First-principles data

VCoSi in F-43m; PET-OMat-S (machine-learned potential) (remark: without LO-TO splitting); highest Γ-point phonon frequency 356 cm⁻¹
Sr2MgI6 in C2/m; rVV10 (remark: without LO-TO splitting); highest Γ-point phonon frequency 205 cm⁻¹
Ti4TaAg3 in P4/mmm; HSE06 (remark: without LO-TO splitting); highest Γ-point phonon frequency 246 cm⁻¹
PdAgSn4 in P4/mmm; PET-MAD-S 1.6 (machine-learned potential) (remark: without LO-TO splitting); highest Γ-point phonon frequency 145 cm⁻¹
AuSb2 in Fm-3m, with the lattice vectors of AuAl2; PBEsol (remark: without LO-TO splitting); highest Γ-point phonon frequency 211 cm⁻¹
BaSrZn2SiGe in P3m1; PET-MAD-S 1.6 (machine-learned potential) (remark: without LO-TO splitting); highest Γ-point phonon frequency 263 cm⁻¹
Ba2HgS5 in Pnma; r2SCAN+rVV10 (remark: without LO-TO splitting); highest Γ-point phonon frequency 462 cm⁻¹
GeBi2Se2Te2 in R-3m; LDA (remark: without LO-TO splitting); highest Γ-point phonon frequency 167 cm⁻¹
AgCuGa2O4 in P-6m2, ε_biax = -2.4% in the (0001) plane; PBEsol (remark: without LO-TO splitting); highest Γ-point phonon frequency 735 cm⁻¹
SrRuTeO6 in P312; vdW-DF2 (remark: without LO-TO splitting); highest Γ-point phonon frequency 614 cm⁻¹
NiPtPd8Bi2 in C2/m, under 3 GPa; r²SCAN (remark: without LO-TO splitting); highest Γ-point phonon frequency 203 cm⁻¹
Se4O9 in R-3, ε_biax = -3% in the (0001) plane; r2SCAN+D3(BJ) (remark: without LO-TO splitting); highest Γ-point phonon frequency 802 cm⁻¹